Simulation summary

[strained cells' stresses (r2SCAN+D4)] CdSb2Br2 [R-3m], temperature: 900, bands: hse06, carriers: electrons, doping: 19: P-wave modulus (AMSET input) = 32 GPa
[strained cells' stresses (r2SCAN+rVV10)] CdHg2MgS4 [I-42m, No. 121]: P-wave modulus (AMSET input) = 82 GPa